DFT results

r²SCAN+U gives CoF2 (Pa-3) a theoretical lowest direct bandgap of 3.95 eV.

hybrid DFT (HSE06) gives the (010) surface of marcasite-type FeP2 (Pnnm) (terminated by P over Fe, from the bulk band edges) a surface electron affinity χ of 4.80 eV.